## ordered Ge0.125Si0.875 (P-4m2, no. 115)
DFT-PBE results
volume of the conventional unit cell: 167.1 Å³
number of atoms in the cell: 8

## NaBaZn3As3 (P4/nmm, no. 129)
DFT-r2SCAN results
volume of the unit cell (16 atoms): 351.5 Å³
volume per atom: 21.97 Å³

## NaCuGaBO4 (I-4, no. 82)
DFT-PBEsol results
volume of the unit cell (Z = 2): 159.9 Å³
volume per atom: 9.995 Å³

## Rb2Ge2SbBi (Cm, no. 8)
PET-OMat-S+D3(BJ) (machine-learned potential) results
unit cell volume: 415.5 Å³
number of formula units Z: 2

## Zn5Hg2Se7 (R3m, no. 160)
PET-OMat-S (machine-learned potential) results
volume of the conventional unit cell (hexagonal axes, 42 atoms): 1073 Å³

## Ti2N2O (Cmc21, no. 36)
DFT-r2SCAN results
conventional cell volume: 327.1 Å³
number of atoms in the cell: 20

## β-Nb2N
OFR2 results
unit cell volume (Z = 3): 120.3 Å³

## D022 TaAl3 (I4/mmm, no. 139)
vdW-DF3-opt2 results
unit-cell volume: 125.8 Å³
number of formula units Z: 2
volume per atom: 15.73 Å³

## ScCoAl3 (Pnma, no. 62)
DFT-r2SCAN results
volume of the unit cell: 322.4 Å³
number of atoms in the cell: 20

## C18H18Br2N2O2 (P-1)
HSE06+D3(BJ) results
cell volume: 425.9 Å³
number of atoms in the cell: 42

## Sr2CuAu3Sn4 (P1, no. 1)
SevenNet-0 (machine-learned potential) results
conventional cell volume: 254.0 Å³
number of formula units Z: 1

## ordered LaRu2Al0.5In1.5B (I4mm, no. 107)
OFR2 results
unit-cell volume: 431.2 Å³
number of atoms in the cell: 24
volume per atom: 17.97 Å³

## Zn2PCl (I-42d, no. 122)
PBEsol+D3(BJ) results
unit-cell volume (16 atoms): 331.1 Å³

## RbSn2Br5 (I4/mcm, no. 140)
AM05 results
cell volume (Z = 4): 1080 Å³

## Pr2Ru2Al2C (C2/m, no. 12)
PET-OMat-S (machine-learned potential) results
unit cell volume (14 atoms): 276.3 Å³
volume per atom: 19.74 Å³

## AgVF4 (P21/c, no. 14)
r2SCAN+U results
volume of the unit cell (Z = 2): 163.6 Å³
volume per atom: 13.63 Å³

## Sn3GeTe4 (Pm-3m, no. 221)
DFT (LDA) results
cell volume V: 232.7 Å³
number of formula units Z: 1

## MgZnSe2 (R3m, no. 160)
SevenNet-l3i5 (machine-learned potential) results
volume of the unit cell (hexagonal axes): 304.4 Å³
number of formula units Z: 3

## Si5C3Ge2 (Cm, no. 8)
DFT-PBEsol results
remark: doubtful: it relaxed to a cell whose proportions differ from the given one's by over 8%
volume of the conventional unit cell: 272.6 Å³
number of atoms in the cell: 20

## cubic SrSnO3 (Pm-3m, no. 221)
CHGNet 0.3.0 (machine-learned potential) results
volume of the conventional unit cell: 69.65 Å³
number of formula units Z: 1

## CaRhO3 (Pnma, no. 62)
DFT-r2SCAN results
volume of the conventional unit cell: 669.0 Å³
number of formula units Z: 12
volume per atom: 11.15 Å³

## MoRhSi (Pnma, no. 62)
DFT-r2SCAN results
unit cell volume (12 atoms): 167.2 Å³

## ordered K0.5Na0.5AlTe2 (P4/mcc, no. 124)
DFT-r2SCAN results
cell volume V (16 atoms): 496.5 Å³
volume per atom: 31.03 Å³

## Ca5Al2Si3O14 (P1, no. 1)
DFT-r2SCAN results
volume of the conventional unit cell (24 atoms): 323.8 Å³